Calculated properties

At the r²SCAN level, a (001)-oriented MoMn2O5 surface (No. 141) (remark: may be polar) shows a specific surface energy of 1.04 J/m2.
At the PBE0 level, the point defect V_Ge in argutite (GeO2) (remark: v_Ge(0) can rearrange into a lower defect; the host may rearrange around v_Ge(0); the host may rearrange around v_Ge(-1); v_Ge can rearrange into a lower defect) shows a trap level Et − Ev (1−/0) of 2.09 eV.
At the r²SCAN level, Cs4UO11C3 (No. 15) shows a ΔHf of -2.21 eV atom⁻¹.
At the HSE level, Al_Hf–Sc_Hf in HfO2 (No. 29) shows an Eb for EF = Ev + Eg/2 (energy cost of separating the pair) of -0.08 eV and an Eb for n-type limit, EF = Ec (energy cost of separating the pair) of -0.08 eV.
At the r²SCAN level, N on O's site next to N on O's site in Cu2O (Pn-3m) shows an Eb for N_O (q = 0) + N_O (q = 0) → (N_O-N_O) (q = 0) (energy cost of separating the pair) of 0.12 eV, an Eb for N_O (q = -1) + N_O (q = 0) → (N_O-N_O) (q = -1) (energy cost of separating the pair) of 0.07 eV and an Eb for N_O (q = -1) + N_O (q = -1) → (N_O-N_O) (q = -2) (energy cost of separating the pair) of -0.36 eV.
At the r²SCAN level, GaNi2Y2 (No. 15) shows an electric field gradient (EFG) Vzz at yttrium nuclei of 5.67 ×10²¹ V/m², an Y-site field-gradient asymmetry parameter of 0.49, an electric field gradient (EFG) Vzz at nickel nuclei of 4.68 ×10²¹ V/m², a Ni-site field-gradient asymmetry parameter of 0.17, a Ni NQCC (absolute value) of 18.3 MHz and a highest zero-field quadrupole resonance frequency of the Ni nuclei of 9.21 MHz.
According to r²SCAN+rVV10, BiLa3N (No. 194) has an imaginary part of the interband dielectric function at 0.5 eV of 52, an imaginary part of the interband dielectric function at 0.75 eV of 37, an imaginary part of the interband dielectric function at 1 eV of 26, an imaginary part of the interband dielectric function at 1.25 eV of 16, an imaginary part of the interband dielectric function at 1.5 eV of 8.7 and an imaginary part of the interband dielectric function at 2 eV of 6.6.
At the r²SCAN+U+rVV10 level, NiTc2O8 (P-3m1) shows an electron band mass of 5.00 m_0.
According to HSE, the point defect V_P (q = 0) (site 2 of 8) in Al4GaIn3P8 (No. 6) (32-atom simulation cell) (remark: doubtful) has a total spin magnetic moment of the cell of 0.500 Bohr magnetons and a max. atomic spin moment ms of 0.078 Bohr magnetons.
According to r²SCAN, Sn4Ag3PdSr2 (No. 115) has a calculated VBM–CBM gap of 0.00 eV.
According to r²SCAN+rVV10, C10H10Cl2O3 (No. 4) has a C 2p electron count per atom (filled states) of 2.7, a VBM-referenced center of mass of the occupied C 2p partial DOS of -4.78 eV, a H 1s electron count per atom (filled states) of 0.6, a VBM-referenced center of mass of the occupied H 1s partial DOS of -5.36 eV, an O 2p electron count per atom (filled states) of 4.7 and a VBM-referenced center of mass of the occupied O 2p partial DOS of -3.58 eV.
At the r²SCAN+rVV10 with HSE06 band edges level, dicobalt silicide (101)/magnesium fluoride (110) (remark: this method failed a lab check: a barrier's change between two metals on one substrate) shows an n-type Schottky barrier height of 2.84 eV and a p-type Schottky barrier height of 6.79 eV.
At the r²SCAN+U+rVV10 level, TiK5Cl8 (No. 65) shows a ΔHf of -2.13 eV atom⁻¹.
According to HSE, La2OTe2 (No. 72) (using the La2OSe2 cell parameters) has an average nearest-neighbour interatomic distance of 2.621 angstrom and a mean Te-site bond distance (CN = 7) of 3.181 angstrom.
At the r²SCAN level, SnAl2La2 (No. 63) shows a DOS at the Fermi level (SOC included) of 0.43 per eV per atom.
According to r²SCAN+D3(BJ), Bi2TeSe3Cl8 (P1) has a ΔHf of -0.79 eV atom⁻¹.
At the r²SCAN level, LiSrTa2O7H (No. 40) shows a calculated band gap of the nonpolar reference structure of 2.58 eV.
At the r²SCAN level, Ba7IrB6O18 (No. 148) shows an electron band mass of 29.00 m_0.
According to PBEsol + SOC, InSnSb (P3m1) has a plasma frequency of 6.3 eV, a r.m.s. band velocity at the Fermi level of 1.08 ×10⁶ m/s, a total density of states at EF (spin up + spin down) of 0.38 per eV per atom, an electron-phonon coupling strength of 0.68, a λtr of 0.65 and a phonon energy at which the cumulative transport electron-phonon coupling reaches half its total of 7.4 meV.
According to r²SCAN+rVV10, Fr2P3 (No. 69) has an effective hole mass parallel to b of 0.55 m_0, an effective mass of holes in the c direction of 0.95 m_0 and a hole effective mass along [100] of 3.4 m_0.
According to BLYP, Mg5S3Se2 (Cm) has an average volume per atom of 25.8 Å³/atom.
At the r²SCAN+U level, Rb3Ag2CrF9 (P-3m1) shows an average Rb Bader charge of 0.91 e, an average Ag Bader charge of 1.03 e, an average Cr Bader charge of 2.03 e and an average F Bader charge of -0.76 e.
At the r²SCAN level, Bi2TmO4Cl (No. 123) (T/K = 300) shows a 3rd-order/2nd-order force ratio in percent for thermal displacements with classical statistics of 15, a percent 4-phonon contribution to τ⁻¹ of heat-carrying phonons of 7 and an off-diagonal contribution to lattice thermal conductivity in percent of 4.
According to r²SCAN, RhVNb2 (No. 40) has a density of states at the Fermi level of 0.59 per eV per atom.
According to GGA-PBEsol, Cr2LiN3 (No. 44) has a net magnetization of 0.00 μ_B/atom.
At the r²SCAN+rVV10 level, NpBi2Ag2S6 (No. 12) shows a distance to the convex hull of 22 meV/atom, a cohesive energy of the solid of 3.89 eV atom⁻¹, a mass per unit volume of 6.84 g/cc and a formation energy with SOC of -0.659 eV atom⁻¹.
At the r²SCAN+rVV10 level, SnHg2KBr8 (No. 2) shows a shortest Hg–Br distance of 2.53 angstrom, a shortest Sn–Br distance of 2.71 angstrom and a shortest K–Br distance of 3.21 angstrom.
According to Meep, on r²SCAN, ordered GaSb0.75As0.25 (No. 121) (gap: own, wavelength: 365, period: 100, width: 30, height: 150) has a polarization extinction ratio (PER) of the wire grid at 365 nm of 43.4 dB and an optical transmission through the wire-grid polarizer (WGP) at 365 nm of 58 %.
At the r²SCAN + SOC level, conduction-band electrons in rhombohedral As (remark: The undoped crystal's own electrons and holes change the coefficient by 10 μV/K or more up to 10²⁰ per cm³ at 300 K, up to 10²¹ at 600 K and up to 10²¹ at 900 K, and the second set's often at heavier doping and lower temperature too. Those values, of which some even have their sign reversed, hang on the overlap, and on giving electrons and holes the same relaxation time. r2SCAN can close a real gap. HSE06 gives these bands no gap) shows a peak τ-scaled power factor σS²/τ at 300 K of 5.6 ×10¹⁰ W/(m K² s), a peak τ-scaled power factor σS²/τ at 600 K of 23 ×10¹⁰ W/(m K² s) and a peak τ-scaled power factor σS²/τ at 900 K of 46 ×10¹⁰ W/(m K² s).
According to r²SCAN, NbZrSc2O (No. 123) has a Sc 3d electron count per atom (filled states) of 1.7, a Sc 3d-band center vs. EF (occupied states) of -1.63 eV, a Zr 4d electron count per atom (filled states) of 3.0, a Zr 4d-band center vs. EF (occupied states) of -1.45 eV, a Nb 4d electron count per atom (filled states) of 4.4 and a Nb 4d-band center vs. EF (occupied states) of -1.03 eV.
At the r²SCAN+rVV10 level, Na3SrEu2Bi3 (Amm2) shows a VBM-referenced center of mass of the occupied Bi 6p partial DOS of -1.98 eV.
According to r²SCAN with HSE06 band edges, the point defect Bi_i in Bi12GeO20 (No. 197) (at the allowed chemical potentials that minimize its formation energy) (remark: further charges may be stable) has a ΔEf(q = +3) with the Fermi energy at the VBM of -3.25 eV and a ΔEf(q = +2) with the Fermi energy at the VBM of -0.42 eV.